Within MS-B86bl, MnTiF₆ (space group Fm-3m, no. 225) is found to have a calculated Eg of 1.94 eV.